1. LiMo2O12Y5 in Cm, no. 8: HSE calculated minimum direct band gap 1.80 eV
2. K4Ti3S14 in C2/c: r²SCAN calculated minimum direct band gap 1.45 eV
3. Ag2KPS4 in I-42m, no. 121: AM05 calculated minimum direct band gap 1.95 eV
4. AgBr6GdNa2 in C2, no. 5: HSE calculated minimum direct band gap 4.44 eV
5. Ba2InS5Y in Cmc2_1, no. 36: HSE calculated minimum direct band gap 2.71 eV, calculated band gap in the presence of spin-orbit coupling 2.69 eV
6. reedmergnerite (BNaO8Si3): HSE calculated minimum direct band gap 7.19 eV
7. PaGeSe3 in Pmc21: HSE calculated minimum direct band gap 0.59 eV
8. magnesium orthovanadate in C2/m, no. 12: HSE calculated minimum direct band gap 4.82 eV; vs experimental value: Mg3V2O8 (Cmce): optical gap = 3.85 eV (fundamental absorption boundary, optical absorption)
9. FeH2O10P2V in P-1, no. 2: HSE calculated minimum direct band gap 2.83 eV
10. AmBa2O6Ru in Fm-3m, no. 225: HSE calculated minimum direct band gap 0.30 eV
11. CuO4Ru in P2_1/c, no. 14: HSE calculated minimum direct band gap 0.73 eV
12. Co10Ge3O16 in R-3m: HSE calculated minimum direct band gap 3.36 eV, calculated band gap in the presence of spin-orbit coupling 3.36 eV, density 5.97 g/cc, E_compound − E_competing phases 0 meV atom⁻¹
13. Ca5Al2Sb6 in Pbam: r²SCAN+rVV10 calculated minimum direct band gap 0.37 eV; vs experimental value: optical gap = 0.65 eV (Ca5Ga2As6 type, optical absorption)
14. AgTe2Tl3 in P2_1/c, no. 14: r²SCAN+rVV10 calculated minimum direct band gap 0.96 eV, calculated band gap in the presence of spin-orbit coupling 0.58 eV
15. ClGdO4W in C2/m, no. 12: HSE calculated minimum direct band gap 4.99 eV, calculated band gap in the presence of spin-orbit coupling 4.55 eV
16. BaF6RbZn in Imma, no. 74: HSE calculated minimum direct band gap 1.60 eV
17. Cr2K3P3S12 in P2_1/c, no. 14: revTPSS (remark: it relaxed far from the starting structure) calculated minimum direct band gap 1.92 eV
18. N5NdPr4 in I4, no. 79: HSE (remark: 4f levels left out) calculated minimum direct band gap 0.65 eV
19. AuBaLaS3 in Pnma, no. 62: r²SCAN+rVV10 calculated minimum direct band gap 1.71 eV, calculated band gap in the presence of spin-orbit coupling 1.68 eV
20. aluminum arsenate in Cmcm, no. 63: HSE calculated minimum direct band gap 5.09 eV, calculated band gap in the presence of spin-orbit coupling 5.09 eV
21. Ca11Mn2N10 in Cm, no. 8: HSE calculated minimum direct band gap 1.54 eV
22. Ca4TeS3 in Pm-3m: HSE calculated minimum direct band gap 3.03 eV
23. phosphorus oxynitride in I2_12_12_1, no. 24: HSE calculated minimum direct band gap 7.28 eV
24. In2Ti3S8 in C2/m: HSE calculated minimum direct band gap 1.00 eV
25. GaPd2SbTi2 in I-42d, no. 122: HSE calculated minimum direct band gap 0.82 eV, calculated band gap in the presence of spin-orbit coupling 0.80 eV, calculated minimum direct band gap with spin-orbit coupling 0.80 eV
26. C16H14N2O10 in P-1, no. 2: HSE calculated minimum direct band gap 2.94 eV, calculated band gap in the presence of spin-orbit coupling 2.91 eV
27. (CNS3Br)(AsF6) in P-1: HSE calculated minimum direct band gap 1.57 eV, calculated band gap in the presence of spin-orbit coupling 1.44 eV
28. barite-type barium selenate: HSE calculated minimum direct band gap 6.20 eV, calculated band gap in the presence of spin-orbit coupling 6.16 eV
29. AlC4NSi4 in Cmc2_1, no. 36: HSE calculated minimum direct band gap 3.95 eV
30. Na2PuRb2Se4 in C2/m, no. 12: HSE calculated minimum direct band gap 1.44 eV
31. K4UO2(PO4)2 in P42/nmc: HSE calculated minimum direct band gap 4.15 eV, calculated band gap in the presence of spin-orbit coupling 3.97 eV, calculated minimum direct band gap with spin-orbit coupling 3.97 eV
32. NdTiTaO6 in C2: r²SCANh (remark: 4f levels left out) calculated minimum direct band gap 4.99 eV